DFT results

Q: What does DFT (r2SCAN) give for NiCrSi2 [R3]?
A: The unit cell volume (hexagonal axes) is 1116 Å³, the number of formula units Z is 24 and the volume per atom is 11.63 Å³.

Task: estimate the SevenNet-l3i5 (machine-learned potential) result for 24R-SiC.
Answer: cell volume V (hexagonal axes) 503.9 Å³ and number of formula units Z 24